monoclinic Ge$_{2}$N$_{2}$Sr$_{3}$ (space group P2$_{1}$/m, No. 11) | r²SCAN | unit cell volume (Z = 2) 312.8 Å³ | volume per atom 22.34 Å³
monoclinic CrPS$_{3}$Te (space group C2/m, No. 12) | rVV10 | unit cell volume 566.8 Å³ | number of atoms in the cell 24 | volume per atom 23.61 Å³